| crystal | space group | method | formation energy [eV/atom] |
|---|---|---|---|
| Ba3MgSi2O8 | P-3m1 | r²SCAN | -3.22 |
| hexagonal TaInS₂ | P6̄m2, #187 | PET-OMat-S (machine-learned potential) | -0.88 |
| TlSe-type TlInS₂ | - | PET-MAD-S 1.6 (machine-learned potential) | -0.72 |
| orthorhombic Li₄SnS₄ | I222, #23 | r2SCAN+rVV10 | -1.15 |
| cubic IrAsTe | P2₁3, #198 | r²SCAN | -0.51 |
| tetragonal ordered In₀.₅Ga₀.₅S | I4/mcm, #140 | r2SCAN+rVV10 | -0.65 |
| WMoC | R3m | r²SCAN | -0.05 |
| LaNiSb2 | P4/nmm | r2SCAN+rVV10 | -0.86 |